| compound | space group | system | method | remark | result |
|---|---|---|---|---|---|
| GdCuS2 | P21/c | at 300 K | r2SCAN | - | percentage ratio of third-order to harmonic forces under classical thermal sampling 20; 4ph percentage of the scattering rate of heat-carrying modes 17; tunnelling contribution as a percentage of thermal conductivity 13 |
| Al$_4$P$_3$As | P$\bar{4}$m2, #115 | -1% (001) biaxial strain | GFN1-xTB (tight binding) | - | V/N 21.3 Å^3/atom |
| TiCu$_2$Zn | F$\bar{4}$3m, #216 | - | WC | - | calculated band gap 0.00 eV |
| Mg2AuIn | P4/mmm | - | LDA | - | formation energy from the elements -0.37 eV/atom |
| Mg$_2$Al$_2$Se$_5$ | P$\bar{3}$m1, #164 | antisite Mg on the Al sublattice (Mg$_{Al}$) | r2SCAN+rVV10 with HSE06 band edges | further charges may be stable | unpaired electron number in the q = 0 state 1; unpaired electron number in the q = -1 state 0.00 |
| GaAlP2 | R3m | interstitial P | r2SCAN with HSE06 band edges | - | unpaired electron number in the q = +2 state 1; unpaired electron number in the q = +1 state 0.00; unpaired electron number in the q = 0 state 1; unpaired electron number in the q = -1 state 0.00 |
| Y$_6$Ge$_3$SeS$_2$ | C2/m, #12 | - | r2SCAN | - | V/N 24.1 Å^3/atom |
| FeTlO3 | R-3 | - | LDA | not the ground state; doubtful: it includes the strain energy of another functional's geometry | formation energy from the elements -1.22 eV/atom |